First-principles data

With DFT-PBEsol, we obtain for Hf2N4NbTi (P3m1) a cell volume (8 atoms) of 85.30 Å³.
Calculations on CrFeNd2O6 (P4/mmm) with PET-OMat-S (machine-learned potential) yield a cell volume of 118.2 Å³ and a number of formula units Z of 1.